DFT results

With r2SCAN meta-GGA, we obtain for Ti3Ir2CuGa2Al (Amm2) a logarithmic volume derivative of the magnetic moment of 1.75 and a K of 178 GPa.
Calculations on La₅Rh₂Ga (I4/mcm) with r2SCAN meta-GGA yield a logarithmic volume derivative of the magnetic moment of 2.25 and a K of 45.4 GPa.
Calculations on Y₃Pt (Pnma) with r2SCAN meta-GGA yield a logarithmic volume derivative of the magnetic moment of 1.20 and a K of 55.8 GPa.
Calculations on FeCo₄Ir (P4/mmm) with r2SCAN meta-GGA yield a logarithmic volume derivative of the magnetic moment of 0.42 and a K of 214 GPa.
Calculations on ordered Hf₀.₅Ti₀.₅In₀.₅Al₀.₅ (P4mm) with r2SCAN meta-GGA yield a logarithmic volume derivative of the magnetic moment of 20.7 and a K of 106 GPa.
With r2SCAN meta-GGA, we obtain for EuV2O6 (C2/m) a logarithmic volume derivative of the magnetic moment of -0.01 and a K of 21.3 GPa.
Calculations on Mn2CuGe2 (Pmma) with r2SCAN meta-GGA yield a logarithmic volume derivative of the magnetic moment of 1.24 and a K of 96.1 GPa.
Calculations on ordered Hf₀.₅Ti₀.₅Rh (P4/mmm) with r2SCAN meta-GGA yield a logarithmic volume derivative of the magnetic moment of 20.4 and a K of 193 GPa.
Calculations on Ti₃CrC₂As₂ (P3m1) with r2SCAN meta-GGA yield a logarithmic volume derivative of the magnetic moment of 2.33 and a K of 166 GPa.
Calculations on DyMn₂Ge₂ (I4/mmm) with r2SCAN meta-GGA (remark: 4f moments left out) yield a logarithmic volume derivative of the magnetic moment of 0.71 and a K of 86.2 GPa.
Calculations on B2 YbIr with r2SCAN meta-GGA yield a logarithmic volume derivative of the magnetic moment of -0.27 and a K of 135 GPa.
Calculations on Cu₃CrO₆ (R3̄) with r2SCAN meta-GGA yield a logarithmic volume derivative of the magnetic moment of 1.35 and a K of 181 GPa.
With r2SCAN meta-GGA, we obtain for La₉AlSn₂ (P4/mmm) a logarithmic volume derivative of the magnetic moment of 10.1 and a K of 42.0 GPa.
Calculations on Ti₈Sn₂Bi (C2/m) with r2SCAN meta-GGA yield a logarithmic volume derivative of the magnetic moment of 1.88 and a K of 102 GPa.
With r2SCAN meta-GGA, we obtain for Cr4Ni15Ga (P4/mmm) a logarithmic volume derivative of the magnetic moment of 2.07 and a K of 195 GPa.
With r2SCAN meta-GGA, we obtain for WFe4Pt (F-43m) a logarithmic volume derivative of the magnetic moment of 1.17 and a K of 206 GPa.